Calculations on ScZr<sub>2</sub>Fe (Immm, #71) with r²SCAN yield a volume of 19.9 Å³/atom.
With r²SCAN, we obtain for (H<sub>3</sub>O)K(HSO<sub>4</sub>)<sub>2</sub> (P2<sub>1</sub>/c, #14) a volume of 11.7 Å³/atom.